At the DFT (r2SCAN) level, YPdAuSi2 (space group I-4m2) shows an absorptive part of the interband relative permittivity at 3 eV of 13 and an absorptive part of the interband relative permittivity at 5 eV of 8.1.

According to r²SCAN+U, AgMnCrCl6 (space group P-31c, trigonal) has a hole effective mass in the ab plane of 2.4 m0 and a c-axis hole mass mh,c of 1.3 m0.

At the DFT (r2SCAN) level, Ti4Ru5Zn (space group P4/mmm, tetragonal) shows a Ti 3d electron count per atom (filled states) of 2.8, a band center ε_3d − EF of occupied Ti states of -2.38 eV, a Ru 4d electron count per atom (filled states) of 7.5, a band center ε_4d − EF of occupied Ru states of -2.46 eV, a Zn 3d electron count per atom (filled states) of 9.9 and a band center ε_3d − EF of occupied Zn states of -6.83 eV.

At the DFT (r2SCAN) level, Y4CSe3 (space group I4/mmm, tetragonal) shows a lightness (L*) of 54, a CIELAB a* of 0.00, a b* value of 2 and a CIE 1976 a,b chroma of 2.

At the DFT-LDA level, ordered PbSe0.25Te0.75 (space group P4/mmm, tetragonal) shows a calculated bandgap of 0.32 eV.

At the DFT (r2SCAN) level, SrSb2B4O12 (space group C2/c) shows an average Bader volume of Sr of 19.0 Å³, an average Bader volume of Sb of 8.7 Å³, an average Bader volume of B of 1.5 Å³ and an average Bader volume of O of 14.8 Å³.

According to r²SCAN+rVV10, OsS2Br12 (space group C2/m, monoclinic) (remark: doubtful: it includes the strain energy of another functional's geometry) has a ΔHf of -0.34 eV atom⁻¹.

According to r²SCAN with HSE06 band edges, the B self-interstitial in alpha-LaB3O6 (remark: further charges may be stable) has an emission linewidth at 300 K for hole capture by the -2 charge state of 0.77 eV.

At the BEEF-vdW level, Ba3Ni2O5 (space group Cmmm, orthorhombic) (using the Sr3Ni2O5 cell parameters) shows a calculated bandgap of 0.00 eV.

At the hybrid DFT (HSE06) level, ordered K1.5Na0.5MoO4 (space group C2/c, monoclinic) shows a calculated bandgap of 5.94 eV.

According to DFT (r2SCAN), RhAuZn2 (space group P4/mmm, tetragonal) has a DOS at the Fermi level of 0.32 per eV per atom.

According to DFT (r2SCAN), Mg3Au2 (space group P-3m1, trigonal) has a bare plasma frequency ωpl of 6.54 eV, a root mean square (RMS) electron velocity on the Fermi surface of 9.22 ×10⁵ m/s, a ρλ of 11.2 ×10⁻¹⁶ Ω m², a lowest plasma frequency ωp of 6.07 eV, a maximum plasma frequency of 6.76 eV and a ρ0λ along the best axis of 10.8 ×10⁻¹⁶ Ω m².

At the r²SCAN with HSE06 band edges level, the N self-interstitial in chalcopyrite BeGeN2 (in equilibrium with the competing phases the host would decompose into) shows a formation energy at the VBM for charge state +3 of 3.79 eV, a formation energy at the VBM for charge state +2 of 3.66 eV, a formation energy at the VBM for charge state +1 of 4.26 eV, a formation energy at the VBM for charge state 0 of 6.40 eV and a formation energy at the VBM for charge state -1 of 9.31 eV.

At the a dielectric-dependent hybrid + SOC level, the La0.5Bi0.5Al0.5Lu0.5O3/LaGaO3 interface (substrate: SrTiO3(001)) shows a VBO (La0.5Bi0.5Al0.5Lu0.5O3 − LaGaO3) of 1.017 eV, a calculated Eg(La0.5Bi0.5Al0.5Lu0.5O3) of 3.650 eV and a calculated Eg(LaGaO3) of 5.777 eV.

At the DFT (r2SCAN) level, Sc2Ru5B2As (space group P4/mbm, tetragonal) shows a bare plasma frequency ωpl of 3.74 eV, a root mean square (RMS) electron velocity on the Fermi surface of 3.65 ×10⁵ m/s, a ρλ of 14.6 ×10⁻¹⁶ Ω m², a lowest plasma frequency ωp of 2.65 eV, a maximum plasma frequency of 5.29 eV and a ρ0λ along the best axis of 8.29 ×10⁻¹⁶ Ω m².

According to r²SCAN+U, by a search for non-collinear orders, Ba3MnSb2O9 (space group C2/c, monoclinic) has a net magnetic moment (non-collinear calculation) of 0.00 μB per formula unit.

At the r²SCAN+rVV10 level, NaDySe2 (space group R-3m, rhombohedral) shows a modulus of rigidity of 30 GPa and an elastic modulus (E) of 74 GPa.

At the r²SCAN, with faces that a learned potential relaxed and DFT didn't level, CaCoSi (space group P4/nmm, tetragonal) shows a formation energy of a 5 nm nanoparticle from MLIP-relaxed slabs (no DFT relaxation) of -0.314 eV atom⁻¹.

At the r²SCAN+rVV10 level, AgCu2TaSe4 (space group P-42m, tetragonal) shows a me* of 1.10 m0.

According to DFT (r2SCAN), Cs2NaSbF6 (space group R-3m) has a me* of 3.40 m0.

According to DFT (r2SCAN), RhPt7 (space group Fm-3m, cubic) has a nearest-neighbour spacing d(Pt–Pt) of 2.78 Å and a dNN(Rh–Pt) of 2.78 Å.

At the r²SCAN + SOC level, holes in ilmenite CdTiO3 (space group R-3) shows a peak thermoelectric power factor per relaxation time at 300 K of 48 ×10¹⁰ W/(m K² s), a peak thermoelectric power factor per relaxation time at 600 K of 61 ×10¹⁰ W/(m K² s) and a peak thermoelectric power factor per relaxation time at 900 K of 61 ×10¹⁰ W/(m K² s).

According to TM, RbHTe (space group P21/m, monoclinic) has a me* of 0.65 m0.

At the hybrid DFT (HSE06) level, Lu3HfN4 (space group Cmmm, orthorhombic) (remark: doubtful: it includes the strain energy of another functional's geometry) shows a ΔHf of -1.95 eV atom⁻¹.